First-principles data

Calculations on trigonal MgCaSrCl6 [P-31c, No. 163] with r2SCAN+rVV10 yield an average Bader charge of Sr of 1.66 e, an average Bader charge of Ca of 1.60 e, an average Bader charge of Mg of 1.74 e and an average Bader charge of Cl of -0.83 e.
With r2SCAN+rVV10, we obtain for monoclinic Au4Ba3As4 [C2/m, No. 12] an interband ε2 at 0.5 eV of 18, an interband ε2 at 0.75 eV of 18, an interband ε2 at 1 eV of 14, an interband ε2 at 1.25 eV of 14, an interband ε2 at 1.5 eV of 17 and an interband ε2 at 2 eV of 16.
With r²SCAN, we obtain for tetragonal Fe4GdSrC4 [P4/mmm, No. 123] an interband ε2 at 3 eV of 7.7 and an interband ε2 at 5 eV of 8.4.
Calculations on orthorhombic NbSr3As3O [Pnma, No. 62] with r2SCAN+rVV10 yield a shear modulus of 23.1 GPa, an elastic modulus of 60.0 GPa, a Poisson's ratio ν of 0.30, a D_calc of 4.48 g cm⁻³, a K of 48.5 GPa and a Ranganathan–Ostoja-Starzewski anisotropy index of 0.88.
Calculations on BaY2MgO5 [Immm] with r²SCAN yield a vibrational free energy at 50 K of 56 meV/atom, a vibrational free energy at 100 K of 54 meV/atom, a vibrational free energy at 200 K of 43 meV/atom, a vibrational free energy at 298 K of 24 meV/atom, a vibrational free energy at 600 K of -73 meV/atom and a vibrational free energy at 1000 K of -259 meV/atom.
Calculations on tetragonal GaCoMg2Sr [P4/mmm, No. 123] with r²SCAN yield an interband ε2 at 0.5 eV of 18, an interband ε2 at 0.75 eV of 11, an interband ε2 at 1 eV of 19, an interband ε2 at 1.25 eV of 20, an interband ε2 at 1.5 eV of 20 and an interband ε2 at 2 eV of 19.
With r2SCAN+rVV10 with HSE06 band edges, we obtain for InSe on Mo0.25W0.75Te2 (remark: this method failed a lab check: barrier for holes) a VBO (Mo0.25W0.75Te2 relative to InSe) of 1.582 eV.
Calculations on monoclinic ScY4Se7 [Cm, No. 8] with r2SCAN+rVV10 yield a Fermi-level DOS projected onto Y 4d orbitals (per eV per Y atom) of 0.24, a Fermi-level DOS projected onto Sc 3d orbitals (per eV per Sc atom) of 0.49 and a Fermi-level DOS projected onto Se 4p orbitals (per eV per Se atom) of 0.023.